Computed values

| crystal | symmetry | functional | result |
|---|---|---|---|
| OsRb2O4 | #121 | HSE | conventional cell volume (14 atoms) 361.6 Å³ |
| TiNbC | R-3m | r²SCAN | unit cell volume (hexagonal axes, 18 atoms) 246.7 Å³; volume per atom 13.71 Å³ |